DFT results

Q: What does DFT (r2SCAN) give for Er₂Fe₂Si₂C [#12]?
A: The total magnetization excluding 4f moments is 0.00 μB per formula unit.